Calculated properties

YCoF5 in C2/c, calculated at 300 K
functional: r2SCAN+U
intragranular κ_lat along the a axis (grain size 100 nm): 3.4 W m-1 K-1
κL along b in a single 100 nm grain: 1.9 W m-1 K-1
phonon thermal conductivity in the c direction inside one 100 nm grain: 2.3 W m-1 K-1